r2SCAN+rVV10 predicts that In$_{4}$Ba$_{5}$Te$_{4}$Se$_{7}$ [#44] has an E above hull of 1 meV per atom, an atomization energy per atom of 4.04 eV per atom, a D$_{calc}$ of 5.40 g/cc and a DFT+SOC formation energy of -1.506 eV per atom.
DFT (r2SCAN) predicts that LaPtCu$_{4}$ intermetallic [#187] has a principal component of the electric field gradient at the lanthanum site of 15.1 ×10²¹ V/m², a La quadrupolar asymmetry parameter η$_{Q}$ of 0.00, an abs(C$_{Q}$) for La of 75.4 MHz and a highest pure quadrupole resonance frequency of lanthanum of 16.2 MHz.